LiMg2Ga3 [P-3m1] / DFT (r2SCAN) / unit cell volume 110.0 Å³ / number of atoms in the cell 6